formula	space group	case	theory	remark	frequency of the lowest Γ-point optical mode (negative values denote imaginary frequencies) [cm-1]
D022 vanadium trialuminide	-	uniaxially strained by -2.4% along [110]	DFT-PBE	-	217.4
rhombohedral ZrAlCN	R3m	-	MACE-MPA-0 (machine-learned potential)	-	160.2
hcp lutetium	-	(0001) in-plane biaxial strain of +3%	MACE-MPA-0 (machine-learned potential)	-	55.65
cubic VHf3N4	Pm-3m	-	DFT-PBEsol	not the ground state	134.2
hexagonal SrNaSb	P-62m	-	PET-MAD-S 1.6 (machine-learned potential)	-	79.33
2H-tin disulfide	-	external pressure of 6 GPa	PET-OMat-S+D3(BJ) (machine-learned potential)	-	222.4
purple plague (AuAl2)	-	-	PET-OMat-S (machine-learned potential)	-	203.1
hexagonal Mo2CAl	P-6m2	-	SevenNet-l3i5 (machine-learned potential)	-	122.2